Simulation summary

hexagonal NbAlO3 [P-6m2] / HSE / theoretical smallest direct gap: 2.49 eV